Computed values

AgSeF6 [Fm-3m] by r²SCAN → daylight transmittance of a 10 nm film 97 %, interband ε2 averaged over 800–2500 nm 1.5
BiSc2WO8 [Cmmm] by r²SCAN → daylight transmittance of a 10 nm film 78 %, width of the hyperbolic region 0.99 eV, interband ε2 averaged over 800–2500 nm 0.01